First-principles data

1. lithium rubidium molybdate in No. 9, fluorine atom occupying an oxygen lattice site, Wyckoff position 4a (0.24, 0.21, 0.57): r2SCAN with HSE06 band edges 0–0 transition energy for hole capture starting from charge state 0 3.92 eV, reorganization energy for hole capture by the q = 0 defect 1.53 eV, mean phonon energy ħω for hole capture at q = 0 56 meV, crossing-point barrier for nonradiative multiphonon hole capture by the center in charge state 0 0.93 eV, PL band maximum ħω_max for radiative capture of a VBM hole in charge state 0 2.39 eV, free-to-bound emission linewidth at 300 K (hole capture in charge state 0) 0.78 eV